Computed values

Within PET-OMat-S+D3(BJ) (machine-learned potential), trigonal NaLi2LaP2 (P-3m1) is found to have a cell volume (6 atoms) of 108.7 Å³ and a volume per atom of 18.12 Å³. Within PET-OMAD-S (machine-learned potential), wurtzite GaN (P63mc) is found to have a cell volume (4 atoms) of 45.52 Å³. Within HSE, cubic LiNbFeSn (F-43m) is found to have a unit cell volume of 224.1 Å³ and a number of atoms in the cell of 16. Within HSE, cubic LaInF6 (Fm-3m) is found to have a volume of the unit cell of 684.4 Å³, a number of atoms in the cell of 32 and a volume per atom of 21.39 Å³.